CaCd3O4 (Cmmm)
functional: AFQMC on cohesion (against r2SCAN)
correction by AFQMC to the cohesive energy: -0.04 eV per atom

BaBe2P2 (I4/mmm)
functional: AFQMC on cohesion (against r2SCAN)
correction by AFQMC to the cohesive energy: -0.06 eV per atom